SevenNet-0 (machine-learned potential) gives VMoPt8 (space group P4/m) an elastic constant C44 of 83.61 GPa, a Poisson's ratio (Hill average) of 0.403, a longitudinal speed of sound in a polycrystal of 4.236 km/s, a transverse speed of sound in a polycrystal of 1.707 km/s and an elastic Debye temperature of 231.4 K.

HSE predicts that the ordered Sr0.5Ca1.5Sn (010) surface (space group Pmc21, no. 26) (Sr termination above Sn, from the bulk band edges) has a surface electron affinity of 1.92 eV.

r²SCAN gives gold fluoride (AuF3) (space group R-3c, no. 167) a vibrational free energy (50 K) of 38 meV/atom, a vibrational free energy (100 K) of 35 meV/atom, a vibrational free energy (200 K) of 17 meV/atom, a vibrational free energy (298 K) of -11 meV/atom, a vibrational free energy (600 K) of -138 meV/atom and a vibrational free energy (1000 K) of -364 meV/atom.

HSE gives Li2AgCuBr4 (space group Pmn21) a calculated band gap of 3.34 eV.